Computed values

Q: What does HSE06 + spin-orbit coupling give for holes in GaNaK2P2 (Ibam, No. 72)?
A: The Seebeck coefficient at room temperature and a carrier concentration of 1e+18 cm⁻³ is 659 μV K⁻¹, the Seebeck coefficient at room temperature and a carrier concentration of 1e+19 cm⁻³ is 461 μV K⁻¹, the Seebeck coefficient at room temperature and a carrier concentration of 1e+20 cm⁻³ is 271 μV K⁻¹ and the Seebeck coefficient at room temperature and a carrier concentration of 1e+21 cm⁻³ is 116 μV K⁻¹.